## TlI (space group Fm-3m)
DFT (PBE) results
cell volume V (8 atoms): 361.8 Å³

## Na2Pd2In (space group C2/c, No. 15)
r2SCAN meta-GGA results
cell volume: 442.8 Å³
number of formula units Z: 4
volume per atom: 22.14 Å³

## Rb2MgZnBi2 (space group Ibam, No. 72)
r2SCAN+rVV10 results
unit cell volume: 806.2 Å³
number of formula units Z: 4

## Ca4Pd (space group Pm-3m, No. 221)
DFT-LDA results
unit-cell volume: 168.4 Å³
number of atoms in the cell: 5

## ordered Si0.4375Ge0.5625 (space group P3m1, No. 156)
r2SCAN meta-GGA results
unit-cell volume (16 atoms): 344.1 Å³
volume per atom: 21.50 Å³

## LiSmS2 (space group R-3m)
r2SCAN meta-GGA results
volume of the unit cell (hexagonal axes): 258.0 Å³
number of atoms in the cell: 12

## Al2InGaP4 (space group P-42m)
DFT (PBE) results
unit cell volume: 177.2 Å³
number of formula units Z: 1
volume per atom: 22.15 Å³

## ZrNb2ReS8 (space group P3m1, No. 156)
r2SCAN+D3(BJ) results
unit-cell volume (Z = 1): 237.8 Å³

## Mg3Ga2Cr12Se24 (space group I-4m2, No. 119)
r2SCAN meta-GGA results
cell volume V (Z = 2): 1795 Å³

## Sn5Ge3 (space group P1, No. 1)
DFT (PBEsol) results
unit-cell volume: 212.5 Å³
number of formula units Z: 1
volume per atom: 26.56 Å³

## Ta6NbMo5 (space group Immm, No. 71)
DFT (PBEsol) results
unit cell volume (24 atoms): 396.2 Å³

## CaNiRuGe2 (space group I-4m2)
MACE-MPA-0 (machine-learned potential) results
volume of the conventional unit cell (10 atoms): 175.8 Å³
volume per atom: 17.58 Å³

## In4N2PAs (space group Pmm2)
rMS-RPBEl results
cell volume (8 atoms): 170.1 Å³
volume per atom: 21.26 Å³

## Cu2FeGeS4 (space group I-42m, No. 121)
r2SCAN meta-GGA results
unit-cell volume (16 atoms): 294.6 Å³

## C15 NpRu2
SOGGA11 results
cell volume V: 391.4 Å³
number of atoms in the cell: 24

## Cu2Nb4O11 (space group Cc, No. 9)
r2SCAN+U results
unit-cell volume: 839.8 Å³
number of atoms in the cell: 68

## V15RhB16 (space group Pmm2, No. 25)
r2SCAN meta-GGA results
conventional cell volume (Z = 1): 288.6 Å³
volume per atom: 9.020 Å³

## Cr2Ir (space group Cmcm, No. 63)
r2SCAN+rVV10+SOC results
volume of the conventional unit cell (Z = 4): 149.1 Å³

## YBiS2Se (space group P2/m, No. 10)
r2SCAN+D3(BJ) results
cell volume V: 268.2 Å³
number of atoms in the cell: 10

## NdTiGe (space group P4/nmm, No. 129)
r2SCAN meta-GGA results
remark: doubtful
cell volume V: 136.6 Å³
number of atoms in the cell: 6

## Na2CuCl3 (space group P-3m1)
DFT (PBEsol) results
volume of the conventional unit cell (Z = 1): 116.8 Å³

## Y6AlGaCN (space group F-43m, No. 216)
MS-B86bl results
unit-cell volume: 901.3 Å³
number of atoms in the cell: 40

## Zn2SnPbAs2Sb2 (space group C2)
DFT (PBEsol) results
volume of the conventional unit cell: 458.2 Å³
number of formula units Z: 2

## PbLu2O4 (space group Cmcm, No. 63)
HSE06 hybrid DFT results
volume of the unit cell (Z = 4): 409.4 Å³